Within r²SCAN, AgCoSc2 (P4/mmm, no. 123) is found to have an Im ε_inter at ħω = 3 eV of 11 and an Im ε_inter at ħω = 5 eV of 6.1.
CuRh3 (C2/m, no. 12) was studied in r²SCAN, where its Im ε_inter at ħω = 3 eV equals 15 and its Im ε_inter at ħω = 5 eV equals 4.7.
ZnMn4Nb (F-43m, no. 216) was studied in r²SCAN, where its Im ε_inter at ħω = 3 eV equals 18 and its Im ε_inter at ħω = 5 eV equals 9.8.
AgIrYCa (P4mm, no. 99) was studied in r²SCAN, where its Im ε_inter at ħω = 3 eV equals 6.7 and its Im ε_inter at ħω = 5 eV equals 7.6.